DFT results

According to revTPSS, Pb₂Pd [I4/mcm] has a formation energy from the elements of -0.2 eV/atom.
At the r2SCAN level, the Si₄V₃Zr₂(302̄) surface [P2₁/c] shows a surface energy per unit area of 2.4 J m⁻².